Simulation summary

We ran DFT-r2SCAN on the Hf-Ti-In compound Hf3Ti2In3 (P63/mcm) and found that its unit cell volume (16 atoms) is 330.9 Å³ and its volume per atom is 20.68 Å³.
When the Nb-W-Mo compound Nb2WMo (Fm-3m) is calculated with DFT-r2SCAN, the unit cell volume is 268.2 Å³ and the number of formula units Z is 4.
We ran DFT-r2SCAN on Li3EuMoN4 (lithium europium molybdenum nitride) (I222) and found that its unit cell volume is 215.3 Å³ and its number of atoms in the cell is 18.
When W5TiNi2 (P-4m2) is calculated with HSEsol, the unit cell volume (8 atoms) is 113.8 Å³.